crystal & space group & method & result \\
\hline
GdPdSbO6 & P312 & r²SCAN & electron effective mass for density of states calculations 2.6 m_0; effective conduction band density of states (300 K) 1e+20 per cm³; splitting between the lowest CB and the next like-spin CB 0.30 eV; absolute energy difference between the majority- and minority-spin conduction band edges 0.06 eV; hole effective mass m$_p$* 3.5 m_0; density of states effective mass of holes 8.6 m_0 \\
Rb$_2$Nd$_2$HfS$_6$ & C2/m & r2SCAN+rVV10 & electron effective mass for density of states calculations 0.94 m_0; effective conduction band density of states (300 K) 2.3e+19 per cm³; CB1–CB2 separation 0.25 eV; hole effective mass m$_p$* 1.0 m_0; density of states effective mass of holes 1.9 m_0; effective density of states for holes at T = 300 K 6.7e+19 per cm³ \\
C$_{19}$H$_{21}$NO$_3$ & P1 & r2SCAN+rVV10 & electron effective mass for density of states calculations 7.5 m_0; effective conduction band density of states (300 K) 5.2e+20 per cm³; CB1–CB2 separation 0.16 eV; hole effective mass m$_p$* 15 m_0; density of states effective mass of holes 9.0 m_0; effective density of states for holes at T = 300 K 6.7e+20 per cm³ \\
NaIn$_3$Cr$_2$Cl$_9$ & C2/m & r2SCAN+U+rVV10 & electron effective mass for density of states calculations 0.79 m_0; effective conduction band density of states (300 K) 1.8e+19 per cm³; splitting between the lowest CB and the next like-spin CB 0.14 eV; absolute energy difference between the majority- and minority-spin conduction band edges 2.14 eV; hole effective mass m$_p$* 1.4 m_0; density of states effective mass of holes 1.1 m_0 \\